Calculated properties

According to r2SCAN, K2RhF6 (potassium hexafluororhodate(IV)) (P-3m1) has a mean on site force constant (K) of 32 N/m, a mean on site force constant (Rh) of 768 N/m and a mean on site force constant (F) of 118 N/m. According to r2SCAN, Gd3CuSnS7 (P6_3) has a mean on site force constant (Gd) of 110 N/m, a mean on site force constant (Cu) of 107 N/m, a mean on site force constant (Sn) of 242 N/m and a mean on site force constant (S) of 122 N/m. At the r²SCAN+rVV10 level, SrSn2Cl6·5H2O (C2/c) shows a mean on site force constant (Sr) of 115 N/m, a mean on site force constant (Sn) of 80 N/m, a mean on site force constant (O) of 568 N/m, a mean on site force constant (H) of 274 N/m and a mean on site force constant (Cl) of 48 N/m.